Simulation summary

| compound | space group | method | result |
|---|---|---|---|
| La3Ni2RhPt6 | R-3m | r2SCAN | second-order elastic constant C11 265 GPa; second-order elastic constant C12 133 GPa; second-order elastic constant C13 105 GPa; second-order elastic constant C33 253 GPa; second-order elastic constant C44 53.0 GPa; second-order elastic constant C14 10.9 GPa |
| CoFeS4 | P2/m | r2SCAN | second-order elastic constant C46 11.7 GPa |
| NbTeBr3 | P2/c, monoclinic | r²SCAN+rVV10 | second-order elastic constant C11 31.0 GPa; second-order elastic constant C12 4.7 GPa; second-order elastic constant C13 8.9 GPa; second-order elastic constant C22 32.1 GPa; second-order elastic constant C23 8.9 GPa; second-order elastic constant C33 67.4 GPa |
| Ba6UO8 | Fm-3m | r²SCAN+U | second-order elastic constant C11 113 GPa; second-order elastic constant C12 47.9 GPa; second-order elastic constant C44 36.4 GPa |
| C8H10K2N2Zn | C2/c, monoclinic | r²SCAN+rVV10 | second-order elastic constant C44 4.6 GPa; second-order elastic constant C55 8.3 GPa; second-order elastic constant C66 5.1 GPa; second-order elastic constant C15 2.3 GPa; second-order elastic constant C25 1.9 GPa; second-order elastic constant C35 -0.1 GPa |
| NiRuSi2 | P21 | r2SCAN | second-order elastic constant C46 -13.1 GPa |
| Al2AgMg2 | C2/m, monoclinic | r2SCAN | second-order elastic constant C44 13.2 GPa; second-order elastic constant C55 31.5 GPa; second-order elastic constant C66 45.5 GPa; second-order elastic constant C15 34.2 GPa; second-order elastic constant C25 -16.3 GPa; second-order elastic constant C35 -2.1 GPa |
| In12ZnCa3 | P4/mmm, tetragonal | r2SCAN | second-order elastic constant C11 59.3 GPa; second-order elastic constant C12 36.7 GPa; second-order elastic constant C13 31.9 GPa; second-order elastic constant C33 59.7 GPa; second-order elastic constant C44 15.5 GPa; second-order elastic constant C66 23.6 GPa |
| ZnCuSc2 | Cmcm, orthorhombic | r2SCAN | second-order elastic constant C44 42.8 GPa; second-order elastic constant C55 60.7 GPa; second-order elastic constant C66 39.8 GPa |
| AlZn3Ca2 | Cm, monoclinic | r2SCAN | second-order elastic constant C44 35.3 GPa; second-order elastic constant C55 31.7 GPa; second-order elastic constant C66 35.7 GPa; second-order elastic constant C15 -3.7 GPa; second-order elastic constant C25 12.9 GPa; second-order elastic constant C35 -5.5 GPa |
| InAs3O9 | Cc, monoclinic | r2SCAN | second-order elastic constant C11 87.4 GPa; second-order elastic constant C12 39.0 GPa; second-order elastic constant C13 19.1 GPa; second-order elastic constant C22 86.5 GPa; second-order elastic constant C23 27.9 GPa; second-order elastic constant C33 54.3 GPa |
| Mn2SiS4 olivine | - | r2SCAN | second-order elastic constant C11 93.9 GPa; second-order elastic constant C12 40.3 GPa; second-order elastic constant C13 36.4 GPa; second-order elastic constant C22 94.2 GPa; second-order elastic constant C23 37.1 GPa; second-order elastic constant C33 146 GPa |
| Au2CaSi | Cmcm, orthorhombic | r2SCAN | second-order elastic constant C44 27.3 GPa; second-order elastic constant C55 26.4 GPa; second-order elastic constant C66 14.7 GPa |
| MnMg2BiO6 | R3, rhombohedral | r²SCAN+U | second-order elastic constant C15 -10.8 GPa |
| Zn2Ir4HfMg | P4/mmm, tetragonal | r2SCAN | second-order elastic constant C11 345 GPa; second-order elastic constant C12 114 GPa; second-order elastic constant C13 168 GPa; second-order elastic constant C33 296 GPa; second-order elastic constant C44 117 GPa; second-order elastic constant C66 66.0 GPa |
| FeTlBr3 | Pnma, orthorhombic | r²SCAN+U+rVV10 | second-order elastic constant C11 34.9 GPa; second-order elastic constant C12 21.8 GPa; second-order elastic constant C13 23.3 GPa; second-order elastic constant C22 49.1 GPa; second-order elastic constant C23 19.1 GPa; second-order elastic constant C33 43.7 GPa |